At the r2SCAN with HSE06 band edges level, an yttrium-on-strontium antisite (Y_Sr) in CaFe2O4-type SrY2O4 (remark: further charges may be stable) shows an unpaired electron count at charge +1 of 0.00 and an unpaired electron count at charge 0 of 1.
According to r2SCAN with HSE06 band edges, a platinum-on-sodium antisite (Pt_Na) in Na2PtSe2 [Cmc21, #36] (site 4a at 0 0.06 0) has an unpaired electron count at charge +1 of 0.00, an unpaired electron count at charge 0 of 1 and an unpaired electron count at charge -1 of 0.00.
At the r2SCAN with HSE06 band edges level, interstitial H in Sm2CoScO6 [P21/c] shows an unpaired electron count at charge +1 of 0.00 and an unpaired electron count at charge 0 of 1.
At the r2SCAN with HSE06 band edges level, a tin monovacancy (V_Sn) in TiSn7O16 [Immm, #71] (site 4i at 0 0 0.25) shows an unpaired electron count at charge -4 of 0.00.
According to r2SCAN with HSE06 band edges, C on O's site in Ge(SeO3)2 [P21/c] (site 4e at 0.28 0.16 0.98) has an unpaired electron count at charge +4 of 0.00, an unpaired electron count at charge +3 of 1, an unpaired electron count at charge +2 of 0.00, an unpaired electron count at charge +1 of 1, an unpaired electron count at charge 0 of 0.00 and an unpaired electron count at charge -1 of 1.
According to r2SCAN with HSE06 band edges, sulfur substituting for fluorine (S_F) in Zr(PO4)F [C2/c, #15] (remark: further charges may be stable) has an unpaired electron count at charge +3 of 0.00, an unpaired electron count at charge +2 of 1, an unpaired electron count at charge +1 of 0.00, an unpaired electron count at charge 0 of 1 and an unpaired electron count at charge -1 of 0.00.
According to r2SCAN with HSE06 band edges, a bismuth monovacancy (V_Bi) in Bi2MgO4 [C2/m, #12] has an unpaired electron count at charge +3 of 0.00, an unpaired electron count at charge +2 of 1, an unpaired electron count at charge +1 of 0.00, an unpaired electron count at charge 0 of 1, an unpaired electron count at charge -1 of 0.00 and an unpaired electron count at charge -2 of 1.
At the r2SCAN with HSE06 band edges level, a magnesium-on-silicon antisite (Mg_Si) in clinoenstatite (MgSiO3) (site 4e at 0.05 0.16 0.82) shows an unpaired electron count at charge +2 of 2, an unpaired electron count at charge +1 of 1, an unpaired electron count at charge 0 of 0.00, an unpaired electron count at charge -1 of 1 and an unpaired electron count at charge -2 of 0.00.
According to r2SCAN with HSE06 band edges, boron substituting for hafnium (B_Hf) in monoclinic HfO2 [P21/c, #14] has an unpaired electron count at charge +3 of 0.00, an unpaired electron count at charge 0 of 1 and an unpaired electron count at charge -1 of 0.00.
According to r2SCAN+rVV10 with HSE06 band edges, a gallium interstitial (Ga_i) in luzonite-type In0.25Ga0.75As (remark: further charges may be stable) has an unpaired electron count at charge +2 of 1 and an unpaired electron count at charge +1 of 0.00.
At the r2SCAN+rVV10 with HSE06 band edges level, vanadium substituting for zinc in Cu2ZnGeTe3S [Cm, #8] shows an unpaired electron count at charge +1 of 2 and an unpaired electron count at charge 0 of 3.
According to r2SCAN with HSE06 band edges, an oxygen monovacancy (V_O) in W2O3(PO4)2 [Pnma, #62] (site 4c at 0.33 0.25 0.52) (remark: further charges may be stable) has an unpaired electron count at charge +2 of 0.00 and an unpaired electron count at charge +1 of 1.